First-principles data

compound, space group, functional, result
tetragonal Ge₃Si₂C, I4̄m2, DFT (LDA), unit cell volume (12 atoms) 211.4 Å³
HgCd3S3Te, R3m, PBEsol+D3, unit cell volume (hexagonal axes) 634.7 Å³; number of formula units Z 3
rhombohedral Ga₂NP, R3m, hybrid DFT (HSE06), "unit cell volume (hexagonal axes, Z = 6) 374.7 Å³"
orthorhombic nickel chromate, Cmcm, MACE-MPA-0 (machine-learned potential), unit cell volume 294.4 Å³; number of atoms in the cell 24
chalcopyrite copper gallium sulfide, I4̄2d, DFT-PBEsol, unit cell volume (Z = 4) 292.6 Å³; volume per atom 18.29 Å³
monoclinic copper(II) bromide, C2/m, DFT (r2SCAN), unit cell volume (Z = 2) 163.6 Å³
orthorhombic BaMgAl₃, F222, OFR2, unit cell volume 492.5 Å³; number of atoms in the cell 20
tetragonal Hf₄RuCo, P4/mmm, DFT (r2SCAN), unit cell volume 108.7 Å³; number of formula units Z 1; volume per atom 18.11 Å³
Rh3Sn, P63/mmc, DFT (r2SCAN), unit cell volume 121.1 Å³; number of atoms in the cell 8; volume per atom 15.14 Å³
gallium arsenide, -, DFT (r2SCAN), unit cell volume (8 atoms) 181.9 Å³
tetragonal Hg₂STe, P4̄m2, hybrid DFT (HSE06), unit cell volume 122.3 Å³; number of formula units Z 1; volume per atom 30.56 Å³
tetragonal SrZnSbF, P4/nmm, DFT-PBEsol, unit cell volume 169.1 Å³; number of atoms in the cell 8
hexagonal Sc₆MnAs₂, P6̄2m, DFT-PBEsol, unit cell volume (9 atoms) 172.2 Å³
LaGdO2, R-3m, DFT (r2SCAN), "unit cell volume (hexagonal axes, Z = 3) 190.9 Å³; volume per atom 15.91 Å³"
orthorhombic RhPtNiAl₃, Amm2, DFT-PBEsol, unit cell volume 157.5 Å³; number of formula units Z 2
trigonal La₂S₂Te, P3̄m1, DFT (r2SCAN), unit cell volume (5 atoms) 152.4 Å³; volume per atom 30.49 Å³
trigonal MgAl₂SnO₆, P3̄m1, MACE-MPA-0+D3(BJ) (machine-learned potential), unit cell volume (10 atoms) 111.5 Å³
trigonal VTiMoS₆, P3m1, r2SCAN+D3(BJ), unit cell volume (9 atoms) 162.3 Å³
cubic LuCu₅, F4̄3m, r2SCAN+SOC, unit cell volume (Z = 4) 328.8 Å³
Ba2GdInSe5, Cmc21, r2SCANh, unit cell volume 1101 Å³; number of formula units Z 4
cubic Ga₄GeAs₃, P4̄3m, DFT (r2SCAN), unit cell volume 183.2 Å³; number of atoms in the cell 8
C14 CaMg₂, -, SCAN, unit cell volume 335.5 Å³; number of formula units Z 4
rhombohedral LiMgZn₃Al, R3m, r2SCAN+D3(BJ), unit cell volume (hexagonal axes) 283.3 Å³; number of formula units Z 3; volume per atom 15.74 Å³
NaSbSTe, Pmm2, DFT-PBE, unit cell volume 327.5 Å³; number of atoms in the cell 12
hexagonal Ti₂WB₂C₂, P6̄m2, DFT (r2SCAN), unit cell volume 66.50 Å³; number of atoms in the cell 7; volume per atom 9.500 Å³
tetragonal lithium thiogallate, I4̄2d, DFT-PBEsol, unit cell volume 321.5 Å³; number of atoms in the cell 16
tetragonal GaAlN₂, P4/mmm, DFT-PBE, unit cell volume (4 atoms) 36.91 Å³; volume per atom 9.227 Å³
monoclinic SnGe₂SiSe₈, P2, revPBE0, unit cell volume 367.2 Å³; number of formula units Z 1
MgSnSeTe, P4/mmm, DFT (LDA), unit cell volume 103.3 Å³; number of atoms in the cell 4; volume per atom 25.83 Å³
Al2TeS4, C2/m, r2SCAN+rVV10, unit cell volume 324.7 Å³; number of formula units Z 2
orthorhombic In₂AlP₂Sb, Imm2, DFT-PBEsol, unit cell volume (Z = 2) 315.8 Å³; volume per atom 26.32 Å³
orthorhombic CsTmCdTe₃, Cmcm, r2SCAN+rVV10, unit cell volume 870.7 Å³; number of atoms in the cell 24; volume per atom 36.28 Å³